DFT results

La3BiSe3 in Pm-3m, cubic by hybrid DFT (HSE06) => calculated energy band gap 0.9 eV
Ba3Ti2O7 in Fmm2, orthorhombic, -0.75% uniaxial strain along [010] by DFT (PBEsol) => strain energy 0.403 meV/atom, σ (uniaxial, tension positive) -1.218 GPa
Mn8CoNi3Al4 in P-43m, cubic by DFT (PBEsol) (remark: doubtful) => net magnetization 0.4 μB per atom
Ba2MgO3 in C2/c, monoclinic, n-type carriers by r2SCAN + SOC => thermopower S with 1e+18 carriers/cm³ at 600 K -689 μV/K, thermopower S with 1e+19 carriers/cm³ at 600 K -490 μV/K, thermopower S with 1e+20 carriers/cm³ at 600 K -294 μV/K, thermopower S with 1e+21 carriers/cm³ at 600 K -110 μV/K
Bi2Se3 in C2/m by r2SCAN+D3(BJ)-ATM+SOC (remark: doubtful: the gap is so narrow that the bands may be crossed or inverted) => calculated energy band gap 0.1 eV [experimental value: Bi2Se3 (tetradymite, R-3m): band gap 0.27 eV (298 K)]
MnScO3 in P2_1/c, monoclinic, at 300 K by r2SCAN+U => phonon thermal conductivity 2.9 W/mK, isotopically pure κ_ph 2.9 W/mK, phonon thermal conductivity for a grain size of 100 nm 2.7 W/mK, phonon thermal diffusivity 0.95 mm²/s, ρc_v 3.00 MJ/(m³ K), heat-capacity-weighted anharmonic phonon linewidth as a percentage of frequency 4.1
Bi2VSe4 in C2/m by r2SCAN+rVV10 => heat of formation -0.6 eV/atom
MgCd3S2Se2 in Fmm2 by DFT (r2SCAN) => static dielectric constant ε_0 9
Rb2BaMnI6 in R-3, rhombohedral by r2SCAN+U+rVV10 => main component V_zz of the EFG tensor at I 19.7 ×10²¹ V/m², η of the EFG at I 0.05, magnitude of the I quadrupole coupling constant 327 MHz, highest-frequency I NQR line 98.2 MHz
NaLa3GeTe3 in I4_132, cubic by r2SCAN+rVV10 => heat of formation -1.6 eV/atom
YPt2B in P6_222, hexagonal by DFT (r2SCAN) => spectral reflectance R(λ) at 450 nm 45 %, spectral reflectance R(λ) at 550 nm 49 %, spectral reflectance R(λ) at 633 nm 51 %, spectral reflectance R(λ) at 650 nm 50 %
PdCuSn in I4mm, tetragonal by DFT (r2SCAN) => Im ε_inter at ħω = 0.5 eV 11, Im ε_inter at ħω = 0.75 eV 50, Im ε_inter at ħω = 1 eV 36, Im ε_inter at ħω = 1.25 eV 26, Im ε_inter at ħω = 1.5 eV 19, Im ε_inter at ħω = 2 eV 8.8
NiCrO(PO4) in C2/c, monoclinic by r2SCAN+U => shear modulus 98.2 GPa, Young's modulus (Y) 249 GPa, Poisson ratio 0.27, D_calc 4.31 g/cc, bulk modulus B 175 GPa, Ranganathan–Ostoja-Starzewski anisotropy index 0.20
BeZnSi2As4 in I-4, holes by HSE06 + SOC => maximum PF/τ at 300 K 8.9 ×10¹⁰ W/(m K² s), maximum PF/τ at 600 K 34 ×10¹⁰ W/(m K² s), maximum PF/τ at 900 K 68 ×10¹⁰ W/(m K² s)
Sr2AgZn4Sn3 in P-4m2, tetragonal by DFT (r2SCAN) => ω_p 4.25 eV, √⟨v_F²⟩ 7.59 ×10⁵ m/s, ρ_0 × λ 21.6 ×10⁻¹⁶ Ω m², plasma frequency along the direction where it is lowest 2.85 eV, largest principal plasma frequency 4.80 eV, resistivity × MFP along the best axis 16.8 ×10⁻¹⁶ Ω m²
Y2Fe7 in R-3m, rhombohedral by DFT (r2SCAN) => shear modulus 54.1 GPa, Young's modulus (Y) 139 GPa, Poisson ratio 0.29, D_calc 6.77 g/cc, bulk modulus B 108 GPa, Ranganathan–Ostoja-Starzewski anisotropy index 0.09
LaY5P6 in C2/m, monoclinic by DFT (r2SCAN) => absorptance averaged over the solar spectrum in the opaque limit 64 %, visible transmittance T_vis at a film thickness of 10 nm 43 %, width of the hyperbolic frequency range 0.00 eV, average interband contribution to Im(ε) in the 800–2500 nm range 7.2
La8Ge5As in I-4 by DFT (r2SCAN) => density of states at the Fermi energy 0.80 per eV per atom
TiFeNiGa in F-43m, cubic by DFT (r2SCAN) => average atomic basin volume of titanium from Bader analysis 9.4 Å^3, average atomic basin volume of iron from Bader analysis 13.4 Å^3, average atomic basin volume of nickel from Bader analysis 13.8 Å^3, average atomic basin volume of gallium from Bader analysis 13.4 Å^3
BaP3 in C2/m, As on P's site, site 8j at 0.08 0.27 0.71, in the growth that favours it most by r2SCAN+rVV10 with HSE06 band edges => formation energy (charge +2, Fermi level at VBM) 0.74 eV, formation energy (charge +1, Fermi level at VBM) 0.32 eV, formation energy (charge 0, Fermi level at VBM) 0.09 eV
Y2NiIrAl4 in Amm2 by DFT (r2SCAN) => mean net atomic charge of Y from Bader analysis 1.64 e, mean net atomic charge of Ni from Bader analysis -3.06 e, mean net atomic charge of Ir from Bader analysis -4.35 e, mean net atomic charge of Al from Bader analysis 1.03 e
Co3Al2Ge2 in Immm by PBEsol+DMFT at 600 K with a fixed double counting => magnetic-ion character at the poorer band edge in DMFT, set to 0 if gapless or if a wide band determines the gap 0.00 %, DMFT lasting moment m averaged over the Co sites 0.17 μB
MgSnTe2 in P3m1, trigonal, at 300 K by r2SCAN+rVV10 => median mean free path (MFP) of heat-conducting phonons 26 nm, median group velocity v_g of the heat carriers 1.4 km/s, median τ of heat-carrying phonons 18 ps
Sr2Pt3GeSi4 in P-4m2 by DFT (r2SCAN) => magnitude of the Ge quadrupole coupling constant 72.0 MHz, highest-frequency Ge NQR line 12.0 MHz
CoNi6Al in P4/mmm by PBEsol+DMFT at 600 K with a fixed double counting => magnetic-ion character at the poorer band edge in DMFT, set to 0 if gapless or if a wide band determines the gap 0.00 %, DMFT lasting moment m averaged over the Co sites 1.31 μB
Sr4Al2Ir2SbAsO6 in Pc by DFT (r2SCAN) => cell volume per atom 16 Å³ per atom
K2YPaS4 in P2/m, monoclinic by r2SCAN+rVV10 => cell volume per atom 26 Å³ per atom
elpasolite Cs2KScCl6 in Fm-3m, cubic by r2SCAN+rVV10 => hull distance 0.0 meV/atom, cohesive energy of the solid 3.94 eV/atom, D_calc 2.96 g/cc
ZrF in R-3m, rhombohedral by r2SCAN+rVV10 => ω_p 1.55 eV, √⟨v_F²⟩ 2.62 ×10⁵ m/s, ρ_0 × λ 59.1 ×10⁻¹⁶ Ω m², plasma frequency along the direction where it is lowest 0.76 eV, largest principal plasma frequency 1.83 eV, resistivity × MFP along the best axis 46.0 ×10⁻¹⁶ Ω m²
AlIn3N4 in Amm2 by r2SCAN+D3(BJ) => cell volume per atom 15 Å³ per atom
BaPt2Si2 in C2/m by DFT (r2SCAN) => mean net atomic charge of Ba from Bader analysis 1.37 e, mean net atomic charge of Pt from Bader analysis -1.39 e, mean net atomic charge of Si from Bader analysis 0.71 e
KPO3 in P2_1/c, monoclinic, O vacancy defect, site 4e at 0.27 0.55 0.03 by hybrid DFT (HSE06) (remark: further charges may be stable) => E(2+/0) - E_VBM 2.88 eV, E_CBM - E(2+/0) 4.16 eV